First-principles data

LaRu2RhB2 [Cmmm], pair: Rh Ru; a learned potential, in random cells that it relaxed and DFT didn't; MLFF-predicted energy of ordering for MLFF-relaxed structures not relaxed in DFT: 2 meV atom⁻¹
trigonal KBaVF6 [P3m1], neutral lithium at an interstitial site, 27-atom cell, μi = μi(pure element); DFT-HSE06 (remark: doubtful: it includes the strain energy of another functional's geometry); formation energy: -0.82 eV
monoclinic FeVCl6 [C2/c]; r2SCAN+U+rVV10; bulk-to-shear modulus ratio: 1.74; vl: 3.45 km/s; transverse speed of sound: 1.97 km/s; Debye sound velocity vD: 2.19 km/s; TD: 229 K; glass limit of κ_lat: 0.51 W/(m K)
triclinic Re2TeSe2S [P-1]; r2SCAN+rVV10; mean Re Bader volume: 14.5 Å³; mean Te Bader volume: 29.1 Å³; mean Se Bader volume: 24.8 Å³; mean S Bader volume: 21.9 Å³
monoclinic Sn(OH)Cl3·3H2O [P2_1/c]; r2SCAN+rVV10; E_f: -1.19 eV/atom
hexagonal HoRu3B2 [P6/mmm]; DFT-r2SCAN; electron-phonon resistivity at 300 K: 40.0 micro-ohm cm
tetragonal LaNi2Zn4 [P4_2/mnm]; DFT-r2SCAN; mean La Bader volume: 21.1 Å³; mean Ni Bader volume: 15.5 Å³; mean Zn Bader volume: 14.4 Å³
orthorhombic MnCrB2 [Amm2], constrained to the WCrB2 lattice; DFT-r2SCAN; density of states N(E) averaged over approximately EF ± 0.2 eV: 0.426 states/eV per atom; mean carrier speed at the Fermi energy: 2.286 10⁵ m/s; degree of spin polarisation around EF: 44.01 %; maximum atom-resolved spin moment: 3.035 Bohr magnetons
CdS (11-20) [P6_3mc] on top of AlF3 (01-12) [R-3c]; r2SCAN+rVV10; work of separation: 0.95 J m⁻²; minimum atom–atom distance between film and substrate: 2.26 Å; interface dipole potential: -2.09 eV
monoclinic NaZnHTe [P2_1/m]; r2SCAN+rVV10; V/N: 22.6 Å³ per atom
orthorhombic LiAuS [Fddd], (131)-oriented surface; DFT-r2SCAN; specific surface energy: 0.49 J m⁻²
tetragonal Ca3InGa2 [P4/mmm]; DFT-r2SCAN; mean Ca Bader volume: 15.1 Å³; mean In Bader volume: 39.4 Å³; mean Ga Bader volume: 34.4 Å³
Ar (100) [Fm-3m] on top of Si (100) [Fd-3m]; r2SCAN+rVV10; work of separation: 0.116 J m⁻²; minimum atom–atom distance between film and substrate: 3.51 Å; interface dipole potential: -0.197 eV
trigonal Rb3V5O14 [P31m], T = 300 K; DFT-r2SCAN; median group speed of heat-carrying modes in the direction of poorest heat conduction: 1.9 km/s
BN, Ti migration by the interstitial mechanism, zinc-blende, charge +2; RPA+ on r2SCAN's orbitals (remark: this method missed its lab check); 3D migration barrier: 0.80 eV
orthorhombic HoCuO3 [Pnma]; r2SCAN+U; V/N: 10.6 Å³ per atom
Mg6CuIn2 [P-62m]; DFT-r2SCAN; shear elastic modulus: 24.4 GPa; Young's modulus (Y): 62.8 GPa; Poisson's ratio: 0.29; ρ: 3.87 g cm⁻³; bulk modulus: 48.4 GPa; universal anisotropy index (5G_V/GR + KV/KR − 6): 0.38
cubic Kr [Fm-3m], +3% (111) biaxial strain, out-of-plane dimension fixed; r2SCAN+D3(BJ) (remark: doubtful); harmonic mean of the directional hole effective masses: 2.253 m0
CsLi3Cl4 [Cmcm]; DFT-r2SCAN; electron effective mass along a: 0.48 m0; c-axis electron effective mass: 0.51 m0; b-axis electron effective mass: 0.63 m0
Fe3Au2 [I4/mmm]; DFT-r2SCAN; total ms (with SOC): 9.08 μB per formula unit
TiW2 [Fd-3m]; MACE-MPA-0 (machine-learned potential); V/N: 17.5 Å³ per atom
tetragonal LaRhPdSn2 [P4/nmm]; DFT-r2SCAN; shear elastic modulus: 37.2 GPa; Young's modulus (Y): 100 GPa; Poisson's ratio: 0.35; ρ: 8.75 g cm⁻³; bulk modulus: 109 GPa; universal anisotropy index (5G_V/GR + KV/KR − 6): 0.31
damiaoite (PtIn2); DFT-r2SCAN; phonon energy at which the cumulative resistivity at 77 K reaches 50% of its total: 11 meV
hexagonal Ba2Sr3Al6 [P-6m2]; DFT-r2SCAN; V/N: 30.3 Å³ per atom